rhombohedral La3Ir2 (R-3c) was studied in DFT-r2SCAN, where its mean atoms-in-molecules (AIM) charge on La equals 1.27 e and its mean atoms-in-molecules (AIM) charge on Ir equals -1.91 e. Within DFT-r2SCAN, orthorhombic SrCaCu4 (Immm) is found to have a resistivity–mean free path product along the worst axis of 19.7 ×10⁻¹⁶ Ω m². orthorhombic Ba3In4Bi4 (Immm) was studied in r2SCAN+rVV10, where its mean atoms-in-molecules (AIM) charge on Ba equals 1.27 e, its mean atoms-in-molecules (AIM) charge on In equals 0.01 e and its mean atoms-in-molecules (AIM) charge on Bi equals -0.96 e. Within DFT-HSE06, trigonal BaCaZn2Ge2 (P-3m1) (keeping the BaCaZn2Sn2 lattice) is found to have a calculated VBM–CBM gap of 0.00 eV. Within r2SCAN+rVV10, Nb3Si2(110) (P4/mbm) on a Fe(110) (Im-3m) substrate is found to have an interface separation energy of 4.55 J/m^2, a minimum distance across the interface d_min of 2.17 Å and a V_CPD of -0.455 eV. NdN(100) (Fm-3m) on a PbSe(110) (Fm-3m) substrate was studied in r2SCAN+rVV10, where its interface separation energy equals 0.73 J/m^2, its minimum distance across the interface d_min equals 2.39 Å and its potential step due to the interface dipole equals -1.13 eV. Within DFT-r2SCAN, tetragonal SiS2 (I-42d) is found to have a formation energy of -0.76 eV per atom. Measurements on SiS2 (Ibam) find a formation enthalpy of -250.6 kJ/mol (298 K). Within DFT-r2SCAN, the 193Ir Mössbauer effect in monoclinic Ca2Ir2Ge2C (C2/m) is found to have an Ir Mössbauer shift δ (w.r.t. Ir metal) of 0.64 mm/s. Within DFT-r2SCAN, monoclinic Ca3Nd2PuN6 (C2/m) (remark: 4f levels left out) is found to have an energy above the hull (EAH) of 27 meV atom⁻¹, a crystal density of 6.54 g cm⁻³ and a total magnetic moment μ_tot excluding 4f electrons of 2 μB per formula unit. Within DFT-r2SCAN, monoclinic Sr2PtSnO6 (P21/c) (evaluated at temperature T = 600 K) is found to have a κL ∥ a (within one 100 nm grain) of 1.9 W m-1 K-1, a b-axis κph within one 100 nm crystallite of 1.9 W m-1 K-1 and a κL along c in a single 100 nm grain of 1.9 W m-1 K-1. monoclinic Cu2Au4Zn3 (C2/m) was studied in DFT-r2SCAN, where its L* value equals 86, its CIELAB a* (+ red, − green) equals 5, its yellowness (b*) equals 13 and its C*ab equals 14. Within CAM-B3LYP, Hf2S3Se (Pm) (-2.25% biaxial strain in the (100) plane) is found to have a calculated VBM–CBM gap of 3.78 eV.